Simulation summary

We ran r²SCAN+rVV10 on Rb3Dy3HfSe8 [R-3m] and found that its conduction-band effective mass parallel to the ab plane is 0.47 m₀ and its m_e* along c is 1.4 m₀. When K₂Li₂CeS₄ [C2/m, #12] is calculated with r2SCAN, the electron effective mass along the b axis is 22 m₀.